| compound | symmetry | case | theory | remark | volume [Å³/atom] |
|---|---|---|---|---|---|
| cubic InRh6La12 | Im-3 | - | r²SCAN | - | 29.4 |
| monoclinic ordered Zr2In0.5Ga0.5 | C2/m | - | HSE12s+SOC | - | 21.5 |
| tetragonal GaNb8 | I4/mmm | - | r²SCAN | - | 17.7 |
| cubic CsP2N3F2 | P4332 | - | HSEsol | - | 17.3 |
| rhombohedral GaRuH6 | R-3 | - | HSE06 | doubtful: it relaxed to a cell whose proportions differ from the given one's by over 8% | 8.3 |
| trigonal ordered CdSe0.5Te0.5 | P3m1 | - | LDA | - | 29.8 |
| orthorhombic HfSrO3 | Cmcm | - | r²SCAN | - | 20.9 |
| trigonal Sn2La | P-3m1 | - | SG4 | - | 28.8 |
| tetragonal GaRh2BaAs | I4mm | - | r²SCAN | - | 21.4 |
| SnC2N2Se2 | P-1 | at 3 GPa | rev-vdW-DF2 | - | 18.5 |
| orthorhombic Pd3Te2 | Cmcm | - | r²SCAN | - | 19.8 |
| orthorhombic Fe4TmSi2 | Pnnm | - | r²SCAN | - | 13.9 |